First-principles data

[r2SCAN+rVV10] NaUZrSe4 (Imma): mean atoms-in-molecules (AIM) basin volume for Na = 10.3 Å^3, mean atoms-in-molecules (AIM) basin volume for U = 22.3 Å^3, mean atoms-in-molecules (AIM) basin volume for Zr = 14.0 Å^3, mean atoms-in-molecules (AIM) basin volume for Se = 37.9 Å^3
[r2SCAN] Cu₂Pt₅W (I4/mmm, tetragonal): mean atoms-in-molecules (AIM) basin volume for W = 12.4 Å^3, mean atoms-in-molecules (AIM) basin volume for Pt = 16.3 Å^3, mean atoms-in-molecules (AIM) basin volume for Cu = 10.5 Å^3